Computed values

| Crystal | Space group | System | Method | Remark | Result |
|---|---|---|---|---|---|
| Ba2Cd2O2TeS | P3m1 | - | r2SCAN+rVV10 | - | electron effective mass in the ab plane 0.24 m0; electron effective mass along c 0.61 m0 |
| amorphous Al28.57Mg14.29O57.14 | - | N interstitial, arithmetic mean over sites | HSE06 | this method missed its lab check; a learned potential made the glass; often inside a band | vertical charge transition level above the VBM, charge 0 to -1 5.13 eV; E_c − E_vert(0→-1) 0.04 eV; vertical charge transition level above the VBM, charge -2 to -3 5.43 eV; E_c − E_vert(-2→-3) -0.25 eV |
| MgSe0.244S0.756 | F-43m | random alloy | r2SCAN+rVV10 | - | E_mix 4.2 meV atom⁻¹; interaction parameter of mixing Ω_mix 0.045 eV per shared site; D_calc 2.41 g/cm³; excess volume over the linear Vegard interpolation between end members -0.1 % |
| Ti3Au5 | P4/mmm | - | r2SCAN | - | magnetic moment per atom 0.16 μ_B/atom |